PET-MAD-S 1.6 (machine-learned potential) gives 3C-SiC [F-43m] a conventional cell volume (Z = 4) of 82.76 Å³. r2SCAN+rVV10 gives monoclinic InMgAgSe$_{3}$ [Cm] a unit cell volume (Z = 2) of 325.2 Å³. r2SCAN+U gives Ag2NiRhF8 [P2/m] a unit cell volume of 166.1 Å³, a number of atoms in the cell of 12 and a volume per atom of 13.84 Å³. r2SCAN predicts that Ce4Co3Ir7B4 [R-3m] has a cell volume (hexagonal axes, Z = 3) of 777.6 Å³. MS-PBEl predicts that orthorhombic AlZr$_{2}$Si$_{2}$ [Immm] has a unit cell volume of 172.5 Å³ and a number of atoms in the cell of 10. r2SCAN predicts that La2ScAlO [P4/mmm] has a unit-cell volume of 114.7 Å³ and a number of atoms in the cell of 5. r2SCAN+rVV10 gives C20H20N4O18Tb2 [P-1] a volume of the conventional unit cell (64 atoms) of 588.2 Å³. r2SCAN predicts that tetragonal Pd$_{5}$SbTe [P4/mmm] has a volume of the conventional unit cell (Z = 1) of 125.0 Å³. r2SCAN+rVV10 gives orthorhombic Cs$_{2}$Te$_{2}$ [Cmce] a volume of the unit cell (16 atoms) of 774.4 Å³. r2SCANh predicts that triclinic Be$_{4}$SrO$_{5}$ [P1] has a cell volume V (60 atoms) of 572.4 Å³. r2SCAN gives tetragonal AgNi$_{3}$Ru$_{2}$ [P4/mmm] a volume of the unit cell (6 atoms) of 75.64 Å³. r2SCAN+rVV10 predicts that trigonal Bi$_{2}$Sr$_{2}$Te$_{5}$ [P$\bar{3}$m1] has a unit cell volume (9 atoms) of 323.6 Å³ and a volume per atom of 35.95 Å³. LDA gives trigonal SnZrTe$_{4}$ [P$\bar{3}$m1] a unit cell volume of 178.9 Å³, a number of formula units Z of 1 and a volume per atom of 29.82 Å³. PET-OMAD-S (machine-learned potential) predicts that rhombohedral CuGe$_{4}$Se$_{3}$Te$_{2}$ [R3m] has a cell volume (hexagonal axes, 30 atoms) of 653.4 Å³ and a volume per atom of 21.78 Å³. r2SCAN+D3(BJ) predicts that monoclinic Lu$_{3}$YO$_{8}$ [Cm] has a unit cell volume (Z = 2) of 292.7 Å³. EAM (force field) predicts that Fe2Mo [P63/mmc] has a conventional cell volume of 157.7 Å³ and a number of formula units Z of 4. r2SCAN predicts that Sr2CrMoO6 [Fm-3m] has a unit-cell volume (Z = 4) of 477.6 Å³. r2SCAN predicts that hexagonal Ni$_{4}$MnLa [P6$_{3}$/mmc] has a volume of the conventional unit cell (12 atoms) of 176.0 Å³. r2SCAN gives rhombohedral ZrHoN$_{2}$ [R$\bar{3}$m] a unit cell volume (hexagonal axes) of 155.9 Å³ and a number of atoms in the cell of 12. HSE06 predicts that Ca2BiSbO6 [R-3] has a cell volume V (hexagonal axes, 30 atoms) of 421.1 Å³ and a volume per atom of 14.04 Å³. PBEsol gives LuAgSi [P-62m] a volume of the unit cell (Z = 3) of 165.2 Å³. PBE predicts that rhombohedral Hf$_{5}$CB$_{4}$ [R$\bar{3}$m] has a volume of the conventional unit cell (hexagonal axes) of 412.3 Å³, a number of formula units Z of 3 and a volume per atom of 13.74 Å³. MACE-MPA-0 (machine-learned potential) predicts that trigonal Pb$_{2}$Au$_{2}$LaCa [P$\bar{3}$m1] has a unit cell volume (6 atoms) of 157.2 Å³. r2SCAN predicts that tetragonal Au$_{3}$HgTa$_{4}$Zr$_{4}$ [I4mm] has a unit cell volume (24 atoms) of 466.5 Å³. MACE-MPA-0 (machine-learned potential) predicts that tetragonal CuRuBa$_{2}$N [P4/mmm] has a cell volume V of 131.6 Å³ and a number of formula units Z of 1. SevenNet-l3i5 (machine-learned potential) predicts that orthorhombic perovskite TiCaO$_{3}$ has a unit-cell volume of 229.1 Å³ and a number of atoms in the cell of 20. r2SCAN+U gives monoclinic CrIn$_{2}$O$_{3}$ [P2$_{1}$/c] a volume of the unit cell (72 atoms) of 1087 Å³. r2SCAN predicts that tetragonal Zr$_{31}$PbO$_{64}$ [P$\bar{4}$2m] has a unit-cell volume (Z = 1) of 1091 Å³ and a volume per atom of 11.36 Å³. PET-OMAD-S (machine-learned potential) predicts that monoclinic Bi$_{2}$In$_{4}$Ca [C2/m] has a unit cell volume (Z = 2) of 383.4 Å³. HSE06 predicts that rhombohedral Sr$_{3}$Sb$_{2}$O$_{8}$ [R$\bar{3}$m] has a conventional cell volume (hexagonal axes) of 622.9 Å³ and a number of atoms in the cell of 39. PET-OMAD-S (machine-learned potential) predicts that tetragonal AgLaSb$_{2}$ [P4/nmm] has a cell volume V (Z = 2) of 203.8 Å³. HSE06 gives orthorhombic CuY$_{2}$TlSe$_{4}$ [Cmcm] a cell volume (32 atoms) of 828.8 Å³ and a volume per atom of 25.90 Å³.